Q: What does r²SCAN give for Eu2 Np1 O6 Sr1 [C2/m]?
A: The bulk modulus B_0 is 97 GPa.

Q: What does r²SCAN give for Cu15 O16 [C2/m]?
A: The bulk modulus B_0 is 138 GPa.

Task: estimate the MACE-MPA-0 (machine-learned potential) result for BaCu2P4 [I4/mmm].
Answer: bulk modulus B_0 63 GPa

Task: estimate the r²SCAN+U+rVV10 result for F6 Mg2 Mn1 [P-31m].
Answer: bulk modulus B_0 98 GPa

Task: estimate the r²SCAN+U+rVV10 result for Sr4Cu2O7 [P21/c].
Answer: bulk modulus B_0 109 GPa

Task: estimate the r²SCAN result for Pb2SiS4 [P21/c].
Answer: bulk modulus B_0 19 GPa

Q: What does r²SCAN give for C1 La2 Ni1 Pd1 [P4/mmm]?
A: The bulk modulus B_0 is 98 GPa.

Task: estimate the r²SCAN result for Ag1 Cu2 Sc1 [Fm-3m].
Answer: bulk modulus B_0 113 GPa